Simulation summary

With HSEsol, we obtain for K8NaAg7Bi8Cl40 in #5 a magnetization M of 0.0 μB/atom.